Calculated properties

| Crystal | Space group | Theory | Unit cell volume [Å³] | Number of atoms in the cell | Volume per atom [Å³] |
|---|---|---|---|---|---|
| CaTiP2O6 | P21 | r²SCAN+U | 1025 | 80 | 12.81 |